| formula | symmetry | functional | result |
|---|---|---|---|
| Na3LiCl4 | Pm-3m | PBE+D3(BJ) | unit cell volume (8 atoms) 163.9 Å³; volume per atom 20.48 Å³ |
| Zn2SnSiO6 | R3 | SevenNet-l3i5+D3(BJ) (machine-learned potential) | unit cell volume (hexagonal axes) 310.6 Å³; number of formula units Z 3 |